With a learned potential, we obtain for Co2Ni5Al (space group P4/mmm) (pair: Co Ni) a ML-potential energy change for the most favourable interchange of two atoms (ML-relaxed cells, not DFT-relaxed) of 0.07 eV and a ΔE of the lowest-energy other atomic arrangement vs. the reference crystal by machine-learning force field (minimal cells, or any cell if clearly more stable than the reference, MLFF-relaxed and not DFT-relaxed) of 12 meV/atom.